First-principles data

DFT-PBEsol predicts that Pd3Sn [P63/mmc] has a volume of the unit cell (8 atoms) of 125.6 Å³.

DFT-r2SCAN predicts that NiAlAs [F4̄3m] has a cell volume V (Z = 4) of 177.1 Å³.

r2SCAN+rVV10 predicts that HNiS₂ [Pmn2₁] has a unit cell volume of 114.7 Å³, a number of formula units Z of 2 and a volume per atom of 14.34 Å³.

DFT-PBEsol gives hexagonal HfB₂ a cell volume V (Z = 1) of 29.27 Å³ and a volume per atom of 9.755 Å³.

DFT-PBEsol predicts that Li₃Cr₂MoO₆ [C2/m] (remark: doubtful) has a cell volume V of 207.0 Å³ and a number of formula units Z of 2.

MACE-MPA-0+D3(BJ) (machine-learned potential) gives C₆H₈N₁₀O₁₀ [P1̄] (remark: doubtful: it relaxed to a cell whose proportions differ from the given one's by over 8%) a unit cell volume (34 atoms) of 366.4 Å³.

DFT-r2SCAN gives Pd4Pt7Sb [C2/m] a cell volume V (24 atoms) of 372.2 Å³.

DFT-PBEsol gives Cu₅S₄Te [R3m] a unit cell volume (hexagonal axes) of 542.0 Å³ and a number of atoms in the cell of 30.

r2SCAN+SOC gives Cs₂Cd₂SnTe₄ [C2/m] a cell volume of 700.7 Å³ and a number of atoms in the cell of 18.

DFT-PBEsol gives HgMg₃S₂Se₂ [Amm2] a unit cell volume of 399.1 Å³ and a number of atoms in the cell of 16.

DFT-r2SCAN gives WMo₂Tc₃Al [P4₂/mmc] a cell volume V (56 atoms) of 834.4 Å³.

DFT-r2SCAN gives Zr4N2H [C2/m] a unit cell volume (Z = 2) of 195.9 Å³.

DFT (LDA) gives SnO [Pca2₁] a unit cell volume of 144.3 Å³ and a number of atoms in the cell of 8.

HSE06+D3 predicts that ottemannite Sn₂S₃ [Pnma] has a unit cell volume of 446.0 Å³ and a number of atoms in the cell of 20.

DFT-PBEsol gives Mg₃SeTe₂ [P3m1] a unit cell volume of 185.0 Å³, a number of formula units Z of 1 and a volume per atom of 30.84 Å³.

BEEF-vdW gives Te [Fmmm] a unit cell volume (8 atoms) of 266.5 Å³.